aluminum molybdate (space group Pbcn, #60) / r2SCAN / Vzz at the Al nucleus: 0.097 ×10²¹ V/m² / electric field gradient asymmetry η at the aluminum nucleus: 0.55 / magnitude of the Al quadrupole coupling constant: 0.345 MHz / highest nuclear quadrupole resonance frequency of aluminum: 0.098 MHz
TeSO5 (space group P-1), wavelength: 248, thickness: 2000, diameter: 80, bias: 5, gap: HSE06, bands: semilocal, shift: 0.38 / a photodiode's simulation (drift-diffusion from r2SCAN and HSE06, with an input set by hand) (remark: with an input set by hand) / photodiode 3 dB bandwidth: 0.11 GHz / photodiode quantum efficiency (QE) at 248 nm: 70 % / efficiency-bandwidth product: 0.08 GHz / saturation photocurrent per unit area: 68.3 A/cm²
LaKTe₂ (space group R3̄m, #166), potassium-on-lanthanum antisite, under the most favorable growth conditions for the defect / r2SCAN+rVV10 with HSE06 band edges (remark: further charges may be stable) / defect formation enthalpy with the Fermi energy at midgap: 0.47 eV
Pd₆Si (space group Cmcm, #63) / r2SCAN / interband ε2 averaged over 800–2500 nm: 49